DFT results

Q: What does PET-MAD-S 1.6 (machine-learned potential) give for SnSi₅N₈ in #6?
A: The cell volume (14 atoms) is 158.2 Å³ and the volume per atom is 11.30 Å³.

Task: estimate the r²SCAN+U result for AgIn₅V₆O₂₄ in #2.
Answer: volume of the conventional unit cell (36 atoms) 488.9 Å³

Task: estimate the HSE06 result for PtIrCu2Al6 in Cm.
Answer: unit-cell volume (20 atoms) 305.9 Å³

Task: estimate the PBEsol result for Ti₆CoZn in #139.
Answer: volume of the conventional unit cell (16 atoms) 242.7 Å³

Task: estimate the HISS+SOC result for barium carbonate in #12.
Answer: unit-cell volume (20 atoms) 312.4 Å³ and volume per atom 15.62 Å³

Task: estimate the PBEsol result for In₅Ga₃Te₈ in #6.
Answer: unit cell volume (16 atoms) 443.3 Å³

Task: estimate the HSE06+D3 result for SrAgCuSiTe₄ in #82.
Answer: conventional cell volume (16 atoms) 442.1 Å³ and volume per atom 27.63 Å³

Q: What does r²SCAN+D3(BJ)-ATM give for V₂Sn in #63?
A: The volume of the conventional unit cell is 186.3 Å³, the number of formula units Z is 4 and the volume per atom is 15.53 Å³.

Q: What does HSE06 give for SiSn in #156?
A: The unit cell volume is 271.0 Å³ and the number of atoms in the cell is 10.

Q: What does PET-MAD-S 1.6 (machine-learned potential) give for Ga₂AsCl in #31?
A: The volume of the unit cell (8 atoms) is 213.4 Å³.

Q: What does r2SCAN give for Li₂InSn in #225?
A: The cell volume V is 313.1 Å³ and the number of atoms in the cell is 16.

Task: estimate the r2SCAN result for TaRu₃ in #221.
Answer: unit cell volume 58.30 Å³ and number of formula units Z 1

Task: estimate the HSE06 result for Sc₆TeO₁₂ in #148.
Answer: unit cell volume (hexagonal axes, Z = 3) 645.5 Å³

Q: What does MACE-MPA-0 (machine-learned potential) give for Mg₃Au₂In in #123?
A: The cell volume (6 atoms) is 118.4 Å³.

Q: What does r2SCAN give for Li₂AuBr in #225?
A: The cell volume (Z = 4) is 320.0 Å³.

Q: What does AM05 give for HgAs₂ in #33?
A: The volume of the conventional unit cell is 328.6 Å³ and the number of formula units Z is 4.